Computed values

* ZnGe₂Se (Pmn2₁, No. 31): G0W0 from r2SCAN, with spin-orbit coupling where it matters, averaged at 300 K, over all directions average electron effective mass (G0W0) 0.13 m_e
* ZnMg₂Se₂Te (Cmc2₁, No. 36): WC electron effective mass m* 0.15 m_e
* In₂Ti₆N (I4/mmm, No. 139): r2SCAN meta-GGA electron occupation of the 3d subshell per titanium atom 2.8, band center ε_3d − EF of occupied Ti states -1.39 eV, electron occupation of the 5s subshell per indium atom 1.2, band center ε_5s − EF of occupied In states -6.48 eV, electron occupation of the 5p subshell per indium atom 2.7, band center ε_5p − EF of occupied In states -2.44 eV
* InCu₂Pd (P4/mmm, No. 123): HSE06 hybrid DFT density of states within about 0.2 eV of the Fermi energy 0.302 states/eV per atom, average Fermi velocity 9.417 10⁵ m/s
* magnesium germanium arsenide (I4̄2d, No. 122), +2.4% biaxial strain in the (100) plane, other dimensions held: DFT-LDA orientationally averaged effective hole mass (harmonic average) 0.084 m_e
* GaFeCl₆ (Cm, No. 8): r2SCAN+U+rVV10 mean atoms-in-molecules (AIM) charge on Fe 1.61 e, mean atoms-in-molecules (AIM) charge on Ga 1.64 e, mean atoms-in-molecules (AIM) charge on Cl -0.54 e
* NpEr₂Cs₃S₆ (C2/m, No. 12): r2SCAN+rVV10 (remark: 4f levels left out) distance to the convex hull 6 meV atom⁻¹, density ρ 5.59 g/cm³, net magnetic moment excluding 4f moments 0.00 μB per formula unit
* AgCu₄Hf (F4̄3m, No. 216): r2SCAN meta-GGA elastic shear modulus 73.3 GPa, elastic modulus (E) 191 GPa, Poisson ratio 0.30, density ρ 10.9 g/cm³, bulk modulus B 159 GPa, universal anisotropy 0.05
* Bi2FeAlO6 (P4/mmm): SCAN (remark: doubtful: it includes the strain energy of another functional's geometry) ΔEf -1.70 eV/atom
* Ta2Se5 (Pmmn), -2% biaxial strain in the (001) plane: GLLB-SC electron effective mass m* 0.45 m_e
* Ti₂LaKO₆ (C2/c, No. 15): r2SCAN meta-GGA Bader volume averaged over K sites 19.6 Å3, Bader volume averaged over La sites 19.0 Å3, Bader volume averaged over Ti sites 8.6 Å3, Bader volume averaged over O sites 18.4 Å3
* CrSnO₄B (Pnma, No. 62): r2SCAN+U shifted to the HSE06 gap direct absorption onset at α = 1 μm⁻¹ 3.75 eV, calculated optical absorption onset relative to Eg 0.44 eV, direct absorption onset at α = 10 μm⁻¹ 4.20 eV, 589 nm absorption coefficient due to k-conserving transitions 0.00 per μm, photovoltaic efficiency limit of a 0.5 μm film from direct optical transitions 0.8 %
* CdSnSbP (Cc), Al on Sn's site, in the growth that favours it most: r2SCAN+rVV10 with HSE06 band edges formation energy (charge 0, Fermi level at VBM) 0.97 eV, formation energy (charge -1, Fermi level at VBM) 0.99 eV
* Pt₃Y₈Te₄S (R3̄m, No. 166): r2SCAN+rVV10 N(EF) with SOC 0.59 per eV per atom
* Pt₃Ni₂Ge (Cmmm, No. 65): HSE06 hybrid DFT calculated bandgap 0.00 eV
* Gd2Cu2Sn (Cmmm): r2SCAN meta-GGA (remark: the magnetic order is undecided) total magnetic moment per atom 0.00 μB per atom
* SnCoZr (P6̄2m, No. 189): r2SCAN meta-GGA absorption cross section per particle volume (C_abs/V) for a small sphere immersed in water, 400 to 700 nm 10 μm²/μm³, absorption cross section per particle volume (C_abs/V) for a small sphere immersed in water, 700 to 1350 nm 2.8 μm²/μm³
* PuLaO₅ (C2/c, No. 15): r2SCAN+U calculated bandgap 1.93 eV
* Co₂NaK₂F₇ (C2, No. 5): r2SCAN+U energy separation to the next valence band of the same spin 0.00 eV
* PdNbSi (Pnma, No. 62): r2SCAN meta-GGA superconducting energy gap 0.33 meV, superconducting gap spread 31 %, λL 87 nm, coherence length ξ 120 nm, renormalized Sommerfeld coefficient γ0(1 + λep) 6.2 mJ/(K² mol of formula units), D(EF) including both spins 0.57 per eV per atom
* PbBaNa₂Br₆ (R3, No. 146): r2SCAN shifted to the HSE06 gap + spin-orbit coupling direct absorption onset at α = 1 μm⁻¹ 4.01 eV, calculated optical absorption onset relative to Eg 0.06 eV, direct absorption onset at α = 10 μm⁻¹ 4.01 eV, 589 nm absorption coefficient due to k-conserving transitions 0.00 per μm, photovoltaic efficiency limit of a 0.5 μm film from direct optical transitions 0.0 %
* Ga₂Hf (Imma, No. 74): r2SCAN meta-GGA modulus of the gallium nuclear quadrupole coupling e²Qq/h 24.6 MHz, highest ν_NQR(Ga) 12.3 MHz
* Cu₃Ni₂La₃ (Cmcm, No. 63): r2SCAN meta-GGA DOS at the Fermi level 0.67 per eV per atom
* ZnZr₃O (Cmcm, No. 63): r2SCAN meta-GGA elastic shear modulus 82 GPa, elastic modulus (E) 206 GPa